GGA-PBEsol run on AlW2Si3 [P4mm] finished: resistivity at 300 K = 23 μΩ cm
HSE run on ordered Sr0.75Ca0.25Te [Cmmm] finished: calculated band gap = 2.4 eV
r2SCAN+rVV10 run on non-crystalline Al0.61Mg0.17B0.14Si0.08OxNy (N/(N+O) = 0.12) (remark: a learned potential made the glass) finished: longitudinal speed of sound = 7.58 km/s, transverse speed of sound = 4.22 km/s
r²SCAN run on Ni2PdHfGe2 [P4mm], +3% biaxial strain in the (001) plane, other dimensions held finished: mean distance to the nearest neighbour = 2.494 Å, shortest distance from Pd to its first shell of neighbours = 2.565 Å, longest distance from Pd to its first shell of neighbours = 3.381 Å